Calculated properties

CaMg2Sb2(0001) grown on TlBr(100) by r2SCAN+rVV10 with HSE06 band edges → valence band offset of CaMg2Sb2 with respect to TlBr 1.84 eV, conduction band offset of CaMg2Sb2 with respect to TlBr 1.16 eV